1. NbCu2KSe4 (Ama2, orthorhombic), antisite copper on the niobium sublattice, at the allowed chemical potentials that minimize its formation energy: r2SCAN+rVV10 with HSE06 band edges ΔEf(q = -2) with the Fermi energy at the VBM 3.63 eV, ΔEf(q = -3) with the Fermi energy at the VBM 5.67 eV, ΔEf(q = -4) with the Fermi energy at the VBM 8.13 eV
2. AlInO3 (R3c, rhombohedral): r2SCAN+rVV10 calculated lowest direct bandgap 3.13 eV